r2SCAN run on EuGdMg2 in P4/mmm finished: E_hull = 8 meV/atom, cohesion energy = 2.50 eV/atom, electronic DOS g(E_F) = 0.92 per eV per atom, unrenormalised electronic heat capacity coefficient = 8.72 mJ/(mol K²), density = 4.91 g cm⁻³